Simulation summary

Q: What does r2SCAN with HSE06 band edges give for Be replacing B in triclinic Mg$_{2}$B$_{2}$O$_{5}$ (site 2i at 0.16 0.12 0.83) (remark: further charges may be stable)?
A: The acceptor ionization energy (0/−) is 2.24 eV and the (0/−) thermodynamic transition level below the conduction band edge is 4.94 eV.

Q: What does HSE06 give for the Na-N pair (Na$_\text{Mg}$–N$_\text{O}$) in B1 MgO?
A: The (3+/0) thermodynamic transition level above the valence band edge is 0.81 eV, the (3+/0) thermodynamic transition level below the conduction band edge is 5.73 eV, the acceptor ionization energy (0/−) is 1.62 eV, the (0/−) thermodynamic transition level below the conduction band edge is 4.92 eV, the (−/2−) thermodynamic transition level above the valence band edge is 3.51 eV and the (−/2−) thermodynamic transition level below the conduction band edge is 3.03 eV.

Task: estimate the DD-RSH-CAM result for Li on Zn's site in Zn3InGaO6 in R3m (site 3a at 0 0 0.12).
Answer: (+/0) thermodynamic transition level above the valence band edge 1.22 eV, donor ionization energy (+/0) 2.98 eV, acceptor ionization energy (0/−) 1.81 eV and (0/−) thermodynamic transition level below the conduction band edge 2.39 eV

Task: estimate the r²SCAN result for Sb on W's site in amorphous WO3 (mean over sites) (remark: the same calculation in HSE06 failed its lab check; a learned potential made the glass).
Answer: acceptor ionization energy (0/−) 0.66 eV, (−/2−) thermodynamic transition level above the valence band edge 2.75 eV, (2−/3−) thermodynamic transition level above the valence band edge 1.68 eV and (−/3−) thermodynamic transition level above the valence band edge 2.22 eV

Task: estimate the HSE06 result for a S vacancy in monoclinic Zn$_{3}$TeS$_{2}$ in Cc, monoclinic (site 4a at 0.4 0.26 0.64).
Answer: (2+/0) thermodynamic transition level above the valence band edge 1.21 eV, (2+/0) thermodynamic transition level below the conduction band edge 1.37 eV, (0/2−) thermodynamic transition level above the valence band edge 2.08 eV and (0/2−) thermodynamic transition level below the conduction band edge 0.50 eV

Task: estimate the r2SCAN+rVV10 with HSE06 band edges result for a Bi antisite on the S site in monoclinic BiScS$_{3}$ in P2$_{1}$/m, monoclinic (site 2e at 0.73 0.25 0.97) (remark: further charges may be stable).
Answer: (3+/0) thermodynamic transition level above the valence band edge 0.79 eV, (3+/0) thermodynamic transition level below the conduction band edge 1.02 eV, acceptor ionization energy (0/−) 0.84 eV and (0/−) thermodynamic transition level below the conduction band edge 0.97 eV

Task: estimate the r2SCAN with HSE06 band edges result for a native Cs interstitial in tetragonal CsRb$_{2}$CdH$_{5}$ in I4/mcm, tetragonal.
Answer: (+/0) thermodynamic transition level above the valence band edge 3.26 eV and donor ionization energy (+/0) 0.53 eV

Task: estimate the DD-RSH-CAM result for Fe on Mg's site in Cs4Mg3H10 in Cmce (site 4a at 0 0 0).
Answer: (+/0) thermodynamic transition level above the valence band edge 3.28 eV, donor ionization energy (+/0) 2.37 eV, acceptor ionization energy (0/−) 3.55 eV and (0/−) thermodynamic transition level below the conduction band edge 2.10 eV

Task: estimate the r2SCAN+rVV10 with HSE06 band edges result for N replacing S in orthorhombic InAsS$_{3}$ in Cmc2$_{1}$, orthorhombic (site 4a at 0 0.08 0.34).
Answer: acceptor ionization energy (0/−) 0.01 eV and (0/−) thermodynamic transition level below the conduction band edge 1.49 eV

Task: estimate the HSE06 result for a H interstitial in cubic InAl$_{3}$P$_{4}$ in P$\bar{4}$3m, cubic.
Answer: (+/−) thermodynamic transition level above the valence band edge 1.41 eV and (+/−) thermodynamic transition level below the conduction band edge 1.00 eV

Q: What does DD-RSH-CAM give for Mg replacing Sc in monoclinic SrSc$_{2}$F$_{8}$ in C2/m, monoclinic?
A: The acceptor ionization energy (0/−) is 3.51 eV and the (0/−) thermodynamic transition level below the conduction band edge is 8.43 eV.

Task: estimate the r2SCAN+rVV10 with HSE06 band edges result for Sb on Sn's site in alpha-SnS in Pnma (remark: further charges may be stable).
Answer: (+/0) thermodynamic transition level above the valence band edge 1.17 eV and donor ionization energy (+/0) 0.00 eV

Task: estimate the HSE06 result for a H interstitial in orthorhombic Pd(IO$_{3}$)$_{2}$ in Pbca, orthorhombic.
Answer: (+/−) thermodynamic transition level above the valence band edge 2.00 eV and (+/−) thermodynamic transition level below the conduction band edge 0.86 eV

Task: estimate the r2SCAN with HSE06 band edges result for F replacing S in cubic spinel ZnAl$_{2}$S$_{4}$ (remark: further charges may be stable).
Answer: (+/−) thermodynamic transition level above the valence band edge 3.24 eV and (+/−) thermodynamic transition level below the conduction band edge 0.19 eV

Task: estimate the HSE06 result for Al on Ga's site next to B on Ga's site in wurtzite GaN in P63mc.
Answer: (+/0) thermodynamic transition level above the valence band edge 0.12 eV and donor ionization energy (+/0) 3.08 eV

Q: What does r2SCAN with HSE06 band edges give for an O vacancy in scheelite HfGeO$_{4}$ (remark: further charges may be stable)?
A: The (2+/0) thermodynamic transition level above the valence band edge is 2.79 eV and the (2+/0) thermodynamic transition level below the conduction band edge is 3.43 eV.

Task: estimate the r2SCAN+rVV10 with HSE06 band edges result for Sb replacing Te in triclinic Te$_{2}$O$_{3}$F$_{2}$ in P$\bar{1}$, triclinic (site 2i at 0.36 0.03 0.76) (remark: further charges may be stable).
Answer: (+/−) thermodynamic transition level above the valence band edge 1.63 eV and (+/−) thermodynamic transition level below the conduction band edge 3.03 eV

Q: What does HSE06 give for Sn replacing Bi in tetragonal NdBi$_{2}$O$_{4}$I in P4/mmm, tetragonal (remark: 4f levels left out)?
A: The (+/0) thermodynamic transition level above the valence band edge is 0.95 eV, the donor ionization energy (+/0) is 1.10 eV, the acceptor ionization energy (0/−) is 1.18 eV and the (0/−) thermodynamic transition level below the conduction band edge is 0.87 eV.

Q: What does r2SCAN with HSE06 band edges give for a S vacancy in orthorhombic CoSbS in Pbca, orthorhombic (remark: further charges may be stable)?
A: The acceptor ionization energy (0/−) is 0.60 eV and the (0/−) thermodynamic transition level below the conduction band edge is 0.40 eV.

Task: estimate the r2SCAN with HSE06 band edges result for Sm on Ag's site in Ag2Ta4O11 in R-3c (remark: further charges may be stable; 4f levels left out).
Answer: (2+/+) thermodynamic transition level above the valence band edge 4.12 eV, (2+/+) thermodynamic transition level below the conduction band edge 0.00 eV, (+/0) thermodynamic transition level above the valence band edge 4.13 eV and donor ionization energy (+/0) 0.00 eV

Task: estimate the DD-RSH-CAM result for a H interstitial in monoclinic CdZn$_{2}$S$_{3}$ in Cc, monoclinic.
Answer: (+/−) thermodynamic transition level above the valence band edge 2.52 eV and (+/−) thermodynamic transition level below the conduction band edge 0.94 eV

Task: estimate the HSE06 result for Cd vacancy in Cd2ZnS3 in Imm2 (remark: further charges may be stable).
Answer: (2+/0) thermodynamic transition level above the valence band edge 0.82 eV, (2+/0) thermodynamic transition level below the conduction band edge 1.55 eV, (0/2−) thermodynamic transition level above the valence band edge 1.03 eV and (0/2−) thermodynamic transition level below the conduction band edge 1.34 eV

Task: estimate the HSE06 result for I replacing O in amorphous Al$_{2}$HfO$_{5}$ (mean over sites) (remark: this method failed its lab check; a learned potential made the glass; the carrier often lies away from the defect).
Answer: (+/0) thermodynamic transition level above the valence band edge 4.87 eV and donor ionization energy (+/0) 0.86 eV

Task: estimate the DD-RSH-CAM result for interstitial Ta in bixbyite In2O3 in Ia-3.
Answer: (5+/4+) thermodynamic transition level above the valence band edge 2.91 eV and (5+/4+) thermodynamic transition level below the conduction band edge 0.78 eV

Task: estimate the r²SCAN result for Al on Hf's site next to La on Hf's site in HfO2 in Pca21 (remark: the host may rearrange around Al_Hf–La_Hf(0)).
Answer: (0/2−) thermodynamic transition level above the valence band edge 0.76 eV

Task: estimate the PBE0 result for Sc on Zr's site next to Y on Zr's site in monoclinic ZrO2 in P21/c (remark: the host may rearrange around Sc_Zr–Y_Zr(0)).
Answer: (0/2−) thermodynamic transition level above the valence band edge 1.67 eV

Q: What does DD-RSH-CAM give for Mg replacing La in orthorhombic La$_{2}$SiO$_{4}$Se in Pbcm, orthorhombic (site 4d at 0.38 0.54 0.25) (remark: further charges may be stable)?
A: The (+/−) thermodynamic transition level above the valence band edge is 1.17 eV and the (+/−) thermodynamic transition level below the conduction band edge is 3.24 eV.

Q: What does HSE06 give for N on O's site in xenotime YPO4 in I41/amd?
A: The (+/0) thermodynamic transition level above the valence band edge is 1.36 eV, the donor ionization energy (+/0) is 6.46 eV, the acceptor ionization energy (0/−) is 2.82 eV and the (0/−) thermodynamic transition level below the conduction band edge is 5.01 eV.

Task: estimate the r2SCAN with HSE06 band edges result for a Zn antisite on the S site in orthorhombic Y$_{2}$ZnS$_{4}$ in Pnma, orthorhombic (site 8d at 0.17 0.52 0.25) (remark: further charges may be stable).
Answer: (4+/2+) thermodynamic transition level above the valence band edge 1.22 eV, (4+/2+) thermodynamic transition level below the conduction band edge 2.17 eV, (2+/0) thermodynamic transition level above the valence band edge 2.45 eV, (2+/0) thermodynamic transition level below the conduction band edge 0.93 eV, acceptor ionization energy (0/−) 3.08 eV and (0/−) thermodynamic transition level below the conduction band edge 0.31 eV

Task: estimate the r2SCAN with HSE06 band edges result for interstitial N in Li8N2Te in I41md.
Answer: (2+/+) thermodynamic transition level above the valence band edge 0.24 eV, (2+/+) thermodynamic transition level below the conduction band edge 3.15 eV, (+/0) thermodynamic transition level above the valence band edge 1.51 eV, donor ionization energy (+/0) 1.88 eV, acceptor ionization energy (0/−) 2.28 eV and (0/−) thermodynamic transition level below the conduction band edge 1.11 eV

Q: What does HSE06 give for a vanadium vacancy in orthorhombic BiVO$_{4}$ in Pbcn, orthorhombic?
A: The (3+/2+) thermodynamic transition level above the valence band edge is 0.42 eV, the (3+/2+) thermodynamic transition level below the conduction band edge is 3.31 eV, the (2+/+) thermodynamic transition level above the valence band edge is 1.64 eV, the (2+/+) thermodynamic transition level below the conduction band edge is 2.10 eV, the (+/−) thermodynamic transition level above the valence band edge is 1.80 eV and the (+/−) thermodynamic transition level below the conduction band edge is 1.94 eV.

Task: estimate the DD-RSH-CAM result for C replacing O in monoclinic Y$_{2}$O$_{3}$ in C2/m, monoclinic (site 2a at 0 0 0).
Answer: (4+/3+) thermodynamic transition level above the valence band edge 3.21 eV, (4+/3+) thermodynamic transition level below the conduction band edge 3.72 eV, acceptor ionization energy (0/−) 3.87 eV, (0/−) thermodynamic transition level below the conduction band edge 3.06 eV, (−/2−) thermodynamic transition level above the valence band edge 4.52 eV and (−/2−) thermodynamic transition level below the conduction band edge 2.40 eV